Calculated properties

Q: What does r²SCAN give for GdPt [Pnma]?
A: The real part ε_1 of the complex permittivity for 633 nm light is 5.0 and the imaginary part of the dielectric constant at a wavelength of 633 nm is 14.

Task: estimate the r²SCAN result for Ca4MgNb3N8 [R-3m].
Answer: real part ε_1 of the complex permittivity for 633 nm light 8.5 and imaginary part of the dielectric constant at a wavelength of 633 nm 2.8